According to r2SCAN+D3(BJ), WSeS (P-6m2) (2 + 2 superlattice) has a Tr(κL)/3 at room temperature of 72.16 W m-1 K-1, a phonon thermal conductivity perpendicular to the c-axis at room temperature of 107.3 W m-1 K-1 and a directionally averaged lattice thermal conductivity at room temperature without isotope scattering of 88.14 W m-1 K-1.

At the PET-OMat-S (machine-learned potential) level, tetragonal Al2InPAs2 (I-4m2, no. 119) (at 1 GPa) shows a Tr(κL)/3 at room temperature of 17.18 W m-1 K-1, a phonon thermal conductivity perpendicular to the c-axis at room temperature of 20.06 W m-1 K-1 and a directionally averaged lattice thermal conductivity at room temperature without isotope scattering of 17.20 W m-1 K-1.